Compound; Space group; Functional; Result
Al5PSb4; R3m; r²SCAN; "unit cell volume (hexagonal axes) 827.1 Å³; number of atoms in the cell 30"
Hf3Mn2GaN; Fd-3m; r²SCAN; "volume of the unit cell 1738 Å³; number of atoms in the cell 112"
Zr2SrBaO6; Fm-3m; PBEsol; "volume of the conventional unit cell 575.4 Å³; number of formula units Z 4; volume per atom 14.39 Å³"
Ga3Pd2; P63/mmc; PBEsol; unit cell volume (Z = 2) 167.8 Å³